Computed values

r²SCAN gives Fe2Se3 in C2/m a vibrational entropy (50 K) of 24.0 J/(mol K), a vibrational entropy (100 K) of 72.5 J/(mol K), a vibrational entropy (200 K) of 144.5 J/(mol K), a vibrational entropy (298 K) of 191.5 J/(mol K), a vibrational entropy (600 K) of 277.0 J/(mol K) and a vibrational entropy (1000 K) of 340.5 J/(mol K).
r2SCAN+rVV10 gives SiH2 in P21/m a vibrational entropy (50 K) of 6.3 J/(mol K), a vibrational entropy (100 K) of 14.7 J/(mol K), a vibrational entropy (200 K) of 29.4 J/(mol K), a vibrational entropy (298 K) of 42.6 J/(mol K), a vibrational entropy (600 K) of 75.0 J/(mol K) and a vibrational entropy (1000 K) of 104.7 J/(mol K).
r2SCAN+rVV10 predicts that SrCa2Sb2 in P-3m1 has a vibrational entropy (50 K) of 31.0 J/(mol K), a vibrational entropy (100 K) of 83.5 J/(mol K), a vibrational entropy (200 K) of 158.0 J/(mol K), a vibrational entropy (298 K) of 205.0 J/(mol K), a vibrational entropy (600 K) of 290.5 J/(mol K) and a vibrational entropy (1000 K) of 354.0 J/(mol K).
r²SCAN gives YAsP4 in P21/m a vibrational entropy (50 K) of 11.4 J/(mol K), a vibrational entropy (100 K) of 43.8 J/(mol K), a vibrational entropy (200 K) of 106.2 J/(mol K), a vibrational entropy (298 K) of 154.2 J/(mol K), a vibrational entropy (600 K) of 250.8 J/(mol K) and a vibrational entropy (1000 K) of 325.8 J/(mol K).
r²SCAN gives Sc5Sb4S in I4/mmm a vibrational entropy (50 K) of 41 J/(mol K), a vibrational entropy (100 K) of 125 J/(mol K), a vibrational entropy (200 K) of 262 J/(mol K), a vibrational entropy (298 K) of 353 J/(mol K), a vibrational entropy (600 K) of 522 J/(mol K) and a vibrational entropy (1000 K) of 649 J/(mol K).
r²SCAN predicts that ordered Cs0.25Na0.75Li3GeO4 in I4/m has a vibrational entropy (50 K) of 10.8 J/(mol K), a vibrational entropy (100 K) of 41.4 J/(mol K), a vibrational entropy (200 K) of 109.8 J/(mol K), a vibrational entropy (298 K) of 169.2 J/(mol K), a vibrational entropy (600 K) of 302.4 J/(mol K) and a vibrational entropy (1000 K) of 411.3 J/(mol K).
r2SCAN+rVV10 predicts that Sr3Te2S in P-3m1 has a vibrational entropy (50 K) of 36.0 J/(mol K), a vibrational entropy (100 K) of 101.4 J/(mol K), a vibrational entropy (200 K) of 192.0 J/(mol K), a vibrational entropy (298 K) of 249.6 J/(mol K), a vibrational entropy (600 K) of 352.2 J/(mol K) and a vibrational entropy (1000 K) of 428.4 J/(mol K).
r2SCAN+rVV10 predicts that K2CuTaSe4 in Fddd has a vibrational entropy (50 K) of 61.6 J/(mol K), a vibrational entropy (100 K) of 145.6 J/(mol K), a vibrational entropy (200 K) of 261.6 J/(mol K), a vibrational entropy (298 K) of 336.8 J/(mol K), a vibrational entropy (600 K) of 472.8 J/(mol K) and a vibrational entropy (1000 K) of 573.6 J/(mol K).
r²SCAN gives KNaThF6 in P-3 a vibrational entropy (50 K) of 21.6 J/(mol K), a vibrational entropy (100 K) of 73.8 J/(mol K), a vibrational entropy (200 K) of 176.4 J/(mol K), a vibrational entropy (298 K) of 252.0 J/(mol K), a vibrational entropy (600 K) of 399.6 J/(mol K) and a vibrational entropy (1000 K) of 513.0 J/(mol K).
r2SCAN+U gives La3FeO6 in Cmc21 a vibrational entropy (50 K) of 18 J/(mol K), a vibrational entropy (100 K) of 65 J/(mol K), a vibrational entropy (200 K) of 161 J/(mol K), a vibrational entropy (298 K) of 238 J/(mol K), a vibrational entropy (600 K) of 395 J/(mol K) and a vibrational entropy (1000 K) of 519 J/(mol K).
r2SCAN+U predicts that BiNi2BP2O10 in P21/m has a vibrational entropy (50 K) of 16 J/(mol K), a vibrational entropy (100 K) of 62 J/(mol K), a vibrational entropy (200 K) of 163 J/(mol K), a vibrational entropy (298 K) of 254 J/(mol K), a vibrational entropy (600 K) of 467 J/(mol K) and a vibrational entropy (1000 K) of 651 J/(mol K).
r²SCAN gives Bi2OS2 in Cmc21 a vibrational entropy (50 K) of 30.0 J/(mol K), a vibrational entropy (100 K) of 71.0 J/(mol K), a vibrational entropy (200 K) of 135.0 J/(mol K), a vibrational entropy (298 K) of 179.0 J/(mol K), a vibrational entropy (600 K) of 262.5 J/(mol K) and a vibrational entropy (1000 K) of 325.5 J/(mol K).
r²SCAN gives Hf2TiC3 in P-3m1 a vibrational entropy (50 K) of 4.8 J/(mol K), a vibrational entropy (100 K) of 23.4 J/(mol K), a vibrational entropy (200 K) of 66.6 J/(mol K), a vibrational entropy (298 K) of 106.2 J/(mol K), a vibrational entropy (600 K) of 193.8 J/(mol K) and a vibrational entropy (1000 K) of 266.4 J/(mol K).
r²SCAN gives YOF in Pbca a vibrational entropy (50 K) of 2.7 J/(mol K), a vibrational entropy (100 K) of 13.5 J/(mol K), a vibrational entropy (200 K) of 40.2 J/(mol K), a vibrational entropy (298 K) of 63.0 J/(mol K), a vibrational entropy (600 K) of 110.1 J/(mol K) and a vibrational entropy (1000 K) of 147.0 J/(mol K).
r²SCAN predicts that CaAu in Cmcm has a vibrational entropy (50 K) of 16.6 J/(mol K), a vibrational entropy (100 K) of 39.4 J/(mol K), a vibrational entropy (200 K) of 69.8 J/(mol K), a vibrational entropy (298 K) of 88.8 J/(mol K), a vibrational entropy (600 K) of 123.2 J/(mol K) and a vibrational entropy (1000 K) of 148.6 J/(mol K).
r²SCAN gives CeHf3O8 in P1 a vibrational entropy (50 K) of 16 J/(mol K), a vibrational entropy (100 K) of 60 J/(mol K), a vibrational entropy (200 K) of 157 J/(mol K), a vibrational entropy (298 K) of 241 J/(mol K), a vibrational entropy (600 K) of 422 J/(mol K) and a vibrational entropy (1000 K) of 569 J/(mol K).
r²SCAN gives La3AlCrS7 in P21 a vibrational entropy (50 K) of 38 J/(mol K), a vibrational entropy (100 K) of 120 J/(mol K), a vibrational entropy (200 K) of 265 J/(mol K), a vibrational entropy (298 K) of 370 J/(mol K), a vibrational entropy (600 K) of 569 J/(mol K) and a vibrational entropy (1000 K) of 719 J/(mol K).
r²SCAN predicts that Na2PtTeO6 in P-31c has a vibrational entropy (50 K) of 12 J/(mol K), a vibrational entropy (100 K) of 45 J/(mol K), a vibrational entropy (200 K) of 121 J/(mol K), a vibrational entropy (298 K) of 188 J/(mol K), a vibrational entropy (600 K) of 336 J/(mol K) and a vibrational entropy (1000 K) of 457 J/(mol K).
r2SCAN+U gives mullite-type YMn2O5 a vibrational entropy (50 K) of 4.0 J/(mol K), a vibrational entropy (100 K) of 23.2 J/(mol K), a vibrational entropy (200 K) of 76.0 J/(mol K), a vibrational entropy (298 K) of 128.0 J/(mol K), a vibrational entropy (600 K) of 244.8 J/(mol K) and a vibrational entropy (1000 K) of 341.6 J/(mol K).
Experimentally, BeS (cubic, F-43m) has a standard entropy of 34 J/(mol K). r²SCAN predicts that BeS in R3m has a vibrational entropy (50 K) of 0.8 J/(mol K), a vibrational entropy (100 K) of 4.8 J/(mol K), a vibrational entropy (200 K) of 17.4 J/(mol K), a vibrational entropy (298 K) of 30.0 J/(mol K), a vibrational entropy (600 K) of 59.0 J/(mol K) and a vibrational entropy (1000 K) of 83.0 J/(mol K).
r2SCAN+rVV10 predicts that Cu2CdSnTeSe3 in Cm has a vibrational entropy (50 K) of 56.8 J/(mol K), a vibrational entropy (100 K) of 137.6 J/(mol K), a vibrational entropy (200 K) of 253.6 J/(mol K), a vibrational entropy (298 K) of 328.8 J/(mol K), a vibrational entropy (600 K) of 465.6 J/(mol K) and a vibrational entropy (1000 K) of 566.4 J/(mol K).
r2SCAN+rVV10 gives Cs2ZnBr4 in Pnma a vibrational entropy (50 K) of 101.5 J/(mol K), a vibrational entropy (100 K) of 193.2 J/(mol K), a vibrational entropy (200 K) of 303.1 J/(mol K), a vibrational entropy (298 K) of 371.0 J/(mol K), a vibrational entropy (600 K) of 491.4 J/(mol K) and a vibrational entropy (1000 K) of 580.3 J/(mol K).
r2SCAN+rVV10 gives BaLa2S4 in I-42d a vibrational entropy (50 K) of 25.2 J/(mol K), a vibrational entropy (100 K) of 81.9 J/(mol K), a vibrational entropy (200 K) of 175.0 J/(mol K), a vibrational entropy (298 K) of 238.7 J/(mol K), a vibrational entropy (600 K) of 357.0 J/(mol K) and a vibrational entropy (1000 K) of 445.2 J/(mol K).
r²SCAN predicts that calcite LuBO3 in R-3c has a vibrational entropy (50 K) of 7.0 J/(mol K), a vibrational entropy (100 K) of 24.5 J/(mol K), a vibrational entropy (200 K) of 59.0 J/(mol K), a vibrational entropy (298 K) of 88.0 J/(mol K), a vibrational entropy (600 K) of 154.0 J/(mol K) and a vibrational entropy (1000 K) of 211.5 J/(mol K).
r²SCAN gives Sr3Co(CN)3 in P63/m a vibrational entropy (50 K) of 26 J/(mol K), a vibrational entropy (100 K) of 79 J/(mol K), a vibrational entropy (200 K) of 169 J/(mol K), a vibrational entropy (298 K) of 237 J/(mol K), a vibrational entropy (600 K) of 379 J/(mol K) and a vibrational entropy (1000 K) of 495 J/(mol K).
r²SCAN gives Sn4P3 in R-3m a vibrational entropy (50 K) of 35.7 J/(mol K), a vibrational entropy (100 K) of 100.8 J/(mol K), a vibrational entropy (200 K) of 198.8 J/(mol K), a vibrational entropy (298 K) of 263.2 J/(mol K), a vibrational entropy (600 K) of 382.2 J/(mol K) and a vibrational entropy (1000 K) of 470.4 J/(mol K).
r²SCAN gives La2O2(SeO4) in C2/c a vibrational entropy (50 K) of 16.2 J/(mol K), a vibrational entropy (100 K) of 57.6 J/(mol K), a vibrational entropy (200 K) of 138.6 J/(mol K), a vibrational entropy (298 K) of 202.5 J/(mol K), a vibrational entropy (600 K) of 337.5 J/(mol K) and a vibrational entropy (1000 K) of 446.4 J/(mol K).
r2SCAN+U gives InCr2VO6 in R3 a vibrational entropy (50 K) of 5 J/(mol K), a vibrational entropy (100 K) of 28 J/(mol K), a vibrational entropy (200 K) of 95 J/(mol K), a vibrational entropy (298 K) of 160 J/(mol K), a vibrational entropy (600 K) of 308 J/(mol K) and a vibrational entropy (1000 K) of 429 J/(mol K).
r²SCAN predicts that YTa7O19 in P-6c2 has a vibrational entropy (50 K) of 40 J/(mol K), a vibrational entropy (100 K) of 138 J/(mol K), a vibrational entropy (200 K) of 348 J/(mol K), a vibrational entropy (298 K) of 529 J/(mol K), a vibrational entropy (600 K) of 926 J/(mol K) and a vibrational entropy (1000 K) of 1250 J/(mol K).
r²SCAN predicts that CrThS3 in Pnma has a vibrational entropy (50 K) of 17.5 J/(mol K), a vibrational entropy (100 K) of 51.5 J/(mol K), a vibrational entropy (200 K) of 112.5 J/(mol K), a vibrational entropy (298 K) of 156.0 J/(mol K), a vibrational entropy (600 K) of 239.0 J/(mol K) and a vibrational entropy (1000 K) of 302.0 J/(mol K).
r²SCAN gives Ca3YRhO6 in R-3c a vibrational entropy (50 K) of 10 J/(mol K), a vibrational entropy (100 K) of 50 J/(mol K), a vibrational entropy (200 K) of 146 J/(mol K), a vibrational entropy (298 K) of 228 J/(mol K), a vibrational entropy (600 K) of 398 J/(mol K) and a vibrational entropy (1000 K) of 534 J/(mol K).
r2SCAN+rVV10 gives CsHg5Cl11 in C2/m a vibrational entropy (50 K) of 187 J/(mol K), a vibrational entropy (100 K) of 374 J/(mol K), a vibrational entropy (200 K) of 619 J/(mol K), a vibrational entropy (298 K) of 777 J/(mol K), a vibrational entropy (600 K) of 1066 J/(mol K) and a vibrational entropy (1000 K) of 1280 J/(mol K).